First-principles data

SrLaTe2 in P-3m1 by r²SCAN+rVV10 → magnetic moment 0.00 μB per atom
Rh-Pt-Al compound RhPtAl2 in Fm-3m by RPA@r²SCAN → enthalpy of formation -1.00 eV atom⁻¹
Cu5Al2Ga in Fmmm by DFT (r2SCAN) → mean density of states in a window of roughly ±0.4 eV centred on EF 0.197 states/eV per atom
C13H11CuNO4 in Cc by r²SCAN+rVV10 → Vzz(N) -4.19 ×10²¹ V/m², N quadrupolar asymmetry parameter ηQ 0.75, unsigned quadrupole coupling constant (QCC) of N 2.07 MHz, highest N NQR frequency 1.94 MHz, Vzz(Cu) -6.79 ×10²¹ V/m², Cu quadrupolar asymmetry parameter ηQ 0.34